Simulation summary

Y2MnPdC (P4/mmm)
functional: r²SCAN
remark: metallic, and in good metals electrons carry most of the heat
B/G: 1.73
longitudinal acoustic velocity: 5.33 km/s
S-wave velocity VS: 3.05 km/s
average elastic wave velocity vm: 3.38 km/s
Debye temperature (ΘD): 379 K
minimum lattice thermal conductivity κ_min: 0.90 W/(m·K)